| formula | symmetry | functional | result |
|---|---|---|---|
| Gd2O3 | P-4m2 | rigid-ion Morse (force field) | unit cell volume 88.30 Å³; number of formula units Z 1 |
| Mg2GeO4 | I-42d | DFT (PBEsol) | conventional cell volume 338.2 Å³; number of formula units Z 4; volume per atom 12.08 Å³ |